With r2SCAN+rVV10, we obtain for TaFr2OF5 [I4mm] a cell volume of 395.5 Å³, a number of atoms in the cell of 18 and a volume per atom of 21.97 Å³. With r²SCAN, we obtain for 6H-perovskite Ru2CaBa3O9 a cell volume V (30 atoms) of 440.7 Å³. Calculations on yttrium indium nitride (Y3InN) [Pm-3m] with MACE-MPA-0 (machine-learned potential) yield a volume of the conventional unit cell of 113.2 Å³ and a number of atoms in the cell of 5. With BEEF-vdW, we obtain for NbCuZn2 [Cmmm] a volume of the unit cell (8 atoms) of 118.9 Å³ and a volume per atom of 14.87 Å³. With PET-OMat-S (machine-learned potential), we obtain for intermetallic LaNi2Ga [P63/mmc] a unit-cell volume (Z = 2) of 146.8 Å³ and a volume per atom of 18.34 Å³. With MACE-MPA-0+D3(BJ) (machine-learned potential), we obtain for scandium indium gallium oxide (Sc2InGaO6) [P-3m1] a volume of the unit cell of 123.5 Å³ and a number of formula units Z of 1. Calculations on intermetallic ZrMo2Ga4 [I4/mmm] with r2SCAN-L yield a conventional cell volume of 227.1 Å³, a number of atoms in the cell of 14 and a volume per atom of 16.22 Å³. With PBEsol, we obtain for strontium aluminum zirconium oxide (SrAl2ZrO6) [R32] a volume of the conventional unit cell (hexagonal axes, 30 atoms) of 305.6 Å³. Calculations on Al2TeSe [P3m1] with rev-vdW-DF2 yield a conventional cell volume of 224.7 Å³ and a number of formula units Z of 2. With SevenNet-0 (machine-learned potential), we obtain for Ba2SrCaTi4O12 [I4mm] a volume of the unit cell (40 atoms) of 517.2 Å³ and a volume per atom of 12.93 Å³. Calculations on D022 TaPd3 [I4/mmm] with RPBE yield a cell volume V of 126.9 Å³ and a number of formula units Z of 2. Calculations on cesium lead antimonide (CsPbSb) [P3m1] with HSEsol yield a unit cell volume of 124.0 Å³ and a number of formula units Z of 1.